* TiNaCsO3 (Cmcm), substitutional magnesium on the sodium site (MgNa): HSE06 hybrid DFT (remark: further charges may be stable) transition level above valence band (+1/0) 4.52 eV, transition level below conduction band (+1/0) 0.64 eV
* amorphous hafnium-silicon-oxygen (16.7 at.% Hf, 16.7 at.% Si and 66.7 at.% O), holes trapped by the film itself, mean over sites: r2SCAN meta-GGA (remark: the same calculation in HSE06 failed its lab check; a learned potential made the glass) transition level above valence band (+2/+1) -0.07 eV, transition level above valence band (+1/0) 0.12 eV, transition level above valence band (+2/0) 0.03 eV
* chalcopyrite copper aluminum sulfide, interstitial aluminum (Al_i): r2SCAN with HSE06 band edges transition level above valence band (0/-1) 3.09 eV, transition level below conduction band (0/-1) 0.06 eV
* Al2CS (I-42d), substitutional nitrogen on the carbon site (NC): r2SCAN with HSE06 band edges transition level above valence band (+1/0) 2.48 eV, transition level below conduction band (+1/0) 0.05 eV
* BiSbTe3 (P2/m), substitutional zirconium on the bismuth site (ZrBi): DD-RSH-CAM (remark: further charges may be stable) transition level above valence band (+1/0) 0.49 eV, transition level below conduction band (+1/0) 0.00 eV
* cubic Hf3N4 (I-43d), Hf vacancy: HSE06 hybrid DFT transition level above valence band (+2/-4) 0.41 eV, transition level below conduction band (+2/-4) 1.54 eV
* BeGeN2 (I-42d), substitutional carbon on the nitrogen site (CN): r2SCAN with HSE06 band edges transition level above valence band (+1/0) 0.55 eV, transition level below conduction band (+1/0) 3.91 eV, transition level above valence band (0/-1) 1.61 eV, transition level below conduction band (0/-1) 2.85 eV
* garnet-type In2Ca3Si3O12, substitutional lithium on the calcium site (LiCa): DD-RSH-CAM (remark: further charges may be stable) transition level above valence band (0/-1) 2.48 eV, transition level below conduction band (0/-1) 5.05 eV